Crystal & Method & Cell volume V [Å³] & Number of atoms in the cell \\
\hline
zinc-blende ZnS & PET-MAD-S 1.6 (machine-learned potential) & 156.6 & 8 \\